1. trigonal Al$_2$Se$_3$ (P3m1, No. 156): r2SCAN+rVV10 calculated min. direct gap 2.27 eV; vs measured: Al2Se3 (wurtzite, P63mc): band gap = 3.1 eV (298 K)
2. hexagonal KLiTe (P6$_3$/mmc, No. 194): HSE06+D3 calculated min. direct gap 3.55 eV, crystallographic density D$_x$ 3.40 g/cm^3